First-principles data

Ca2Rh4InGa3 in P-4m2 by r²SCAN -> Ga 4s electron count per atom (filled states) 1.2, Ga 4s-band center vs. EF (occupied states) -6.72 eV, Ga 4p electron count per atom (filled states) 2.2, Ga 4p-band center vs. EF (occupied states) -2.88 eV